Simulation summary

## BaMn₃Ni₄O₁₂ [Im-3]
PBE+U results
volume of the unit cell: 418.4 Å³
number of atoms in the cell: 40

## cubic PbTiO₃ [Pm-3m]
DFT (PBEsol) results
volume of the unit cell (Z = 1): 60.21 Å³
volume per atom: 12.04 Å³